DFT results

4H-zinc sulfide by MACE-MPA-0 (machine-learned potential) => volume of the conventional unit cell (8 atoms) 161.9 Å³
C6H8Ga2O4 in P-1 by r²SCAN+D3(BJ) => volume of the unit cell 194.7 Å³, number of formula units Z 1, volume per atom 9.734 Å³
Cu3Ag in Cmcm by r2SCAN => cell volume 207.4 Å³, number of atoms in the cell 16, volume per atom 12.96 Å³
BaWF6 in R-3m by r²SCAN+SOC (remark: doubtful: a missing or small moment may come from starting with too little spin, or none) => unit cell volume (hexagonal axes, Z = 3) 357.6 Å³